* Ti2Na5Cl12 (P-3, No. 147): r2SCAN+rVV10 theoretical band gap 0.0 eV